* V3CuAg (Cmcm): r²SCAN cell volume (Z = 4) 274.2 Å³